Computed values

As4Mn6Y [No. 187] was studied in DFT-r2SCAN, where its number of electrons in occupied 4d states per Y atom equals 2.2, its number of electrons in occupied 3d states per Mn atom equals 5.6, its normalized first moment of the occupied Mn 3d projected density of states about EF equals -3.18 eV, its number of electrons in occupied 4s states per As atom equals 1.6, its normalized first moment of the occupied As 4s projected density of states about EF equals -12.06 eV and its number of electrons in occupied 4p states per As atom equals 4.2. BaKNbS4 [No. 62] was studied in r²SCAN+rVV10, where its ρ_calc equals 3.30 g/cm3, its E_hull (compound itself excluded from the hull) equals -30 meV atom⁻¹ and its E_coh equals 4.86 eV/atom. orthorhombic Se2Si [No. 72] (on the r2SCAN+rVV10 structure) was studied in DD-r²SCANH with spin-orbit coupling, where its calculated band gap equals 3.29 eV. In the lab, Se2Si (phase not stated) shows a band gap of 2.4 eV. Within DFT-r2SCAN, F3ISr2 [No. 12] is found to have a calculated lowest direct energy gap with spin–orbit effects of 4.59 eV. CeAl4C4 [I4/m] was studied in r²SCAN+SOC, where its SOC-induced valence-band spin splitting equals 0.00 meV, its valence-band spin-splitting strength αv equals 0.00 eV Å, its magnitude of the conduction-band spin splitting equals 0.00 meV and its coefficient α of the linear-in-k spin splitting in the conduction band equals 0.00 eV Å. Within r²SCAN+D3(BJ), a sheet of HSe2V is found to have an ionization potential (IP) of 6.09 eV. DyH2(111)/Sc2O2S(0001) was studied in r²SCAN+rVV10 (remark: this method failed a lab check: work of separation), where its work per unit area to separate the interface into two free surfaces equals 1.95 J/m2. Within DFT-r2SCAN, AlO5OsSr [No. 15] is found to have an effective mass of electrons along the crystallographic c axis of 0.62 mₑ, an electron effective mass m* parallel to the reciprocal axis a* of 12 mₑ and an electron effective mass along b of 33 mₑ. Within DFT-r2SCAN, AsOSrZn [No. 164] is found to have a one-dimensional root-mean-square displacement of oxygen at 0 K of 5.9 pm, a one-dimensional root-mean-square displacement of oxygen at 300 K of 9.6 pm, a one-dimensional root-mean-square displacement of zinc at 0 K of 4.5 pm, a one-dimensional root-mean-square displacement of zinc at 300 K of 10.0 pm, a one-dimensional root-mean-square displacement of arsenic at 0 K of 4.1 pm and a one-dimensional root-mean-square displacement of arsenic at 300 K of 9.0 pm. Within r²SCAN+U+rVV10, Cl6MnRbSb [No. 149] is found to have an energy above the convex hull of 43 meV atom⁻¹, a ρ_calc of 2.83 g/cm3 and a ΔEf with SOC of -1.478 eV/atom. Within DFT-r2SCAN, TiSnO4 [I41md] is found to have a ρ_calc of 5.66 g/cm3, an E_hull (compound itself excluded from the hull) of 49 meV atom⁻¹ and an E_coh of 5.77 eV/atom. Within r²SCAN+rVV10, HgS4Sc2 [No. 227] is found to have a magnetic moment of 0.00 μB/atom. amorphous Y35Si30B20Al15 oxide was studied in r²SCAN+rVV10 (remark: a learned potential made the glass), where its density d equals 3.57 g/cm3. BiPdSe [No. 216] was studied in DFT-r2SCAN, where its calculated band gap equals 0.00 eV. In the lab, BiPdSe (C2) shows a band gap of 0 eV (a metal, no gap). KThCl5 [C2/c] was studied in r²SCAN+rVV10, where its energy above the convex hull equals 117 meV atom⁻¹, its E_coh equals 4.41 eV/atom, its ρ_calc equals 3.22 g/cm3 and its ΔEf with SOC equals -2.430 eV/atom. Within DFT-HSE06, GeO6Si2Zn [No. 156] (remark: doubtful: it includes the strain energy of another functional's geometry) is found to have a formation energy from the elements of -1.55 eV/atom. Within DFT-r2SCAN, Co2GaNi9 [No. 123] is found to have an interband contribution to ε2 at 0.5 eV of 115, an interband contribution to ε2 at 0.75 eV of 59, an interband contribution to ε2 at 1 eV of 60, an interband contribution to ε2 at 1.25 eV of 40, an interband contribution to ε2 at 1.5 eV of 32 and an interband contribution to ε2 at 2 eV of 23. Holes in Ga2STe3Zn [No. 1] was studied in HSE06+SOC, where its thermopower at 600 K for a doping level of 1e+18 cm⁻³ equals 551 μV K⁻¹, its thermopower at 600 K for a doping level of 1e+19 cm⁻³ equals 357 μV K⁻¹, its thermopower at 600 K for a doping level of 1e+20 cm⁻³ equals 193 μV K⁻¹ and its thermopower at 600 K for a doping level of 1e+21 cm⁻³ equals 95 μV K⁻¹. A vacant O site (Va_O) in C11H13ClN2O2 [No. 4] (site 2a at 0.41 0.95 0.15) was studied in DD-RSH-CAM, where its (0/-1) acceptor level above the valence band equals 5.37 eV and its (0/-1) acceptor level below the conduction band equals 0.46 eV. Within DFT-r2SCAN, EuPtSi [No. 198] is found to have a μ_Eu of 6.80 μB. O4SiSr2 [No. 139] was studied in LAK, where its volume per atom equals 12.3 Å³ per atom. Within DFT-PBEsol, Ir replacing Mg (Ir_Mg) in karrooite (MgO5Ti2) (1 in 6) (remark: doubtful) is found to have a total magnetization of the cell of 0.207 μB and a maximum atom-resolved spin moment of 0.018 μB. Holes in ordered Ga0.75Al0.25N [No. 215] was studied in r²SCAN+SOC, where its thermopower at 600 K for a doping level of 1e+18 cm⁻³ equals 757 μV K⁻¹, its thermopower at 600 K for a doping level of 1e+19 cm⁻³ equals 558 μV K⁻¹, its thermopower at 600 K for a doping level of 1e+20 cm⁻³ equals 361 μV K⁻¹ and its thermopower at 600 K for a doping level of 1e+21 cm⁻³ equals 172 μV K⁻¹. Within DFT-r2SCAN, Al5PdSr [No. 123] is found to have a PDOS(EF) of strontium 4d orbitals per eV per atom of Sr of 0.32, a PDOS(EF) of palladium 4d orbitals per eV per atom of Pd of 0.12 and a PDOS(EF) of aluminum 3p orbitals per eV per atom of Al of 0.22.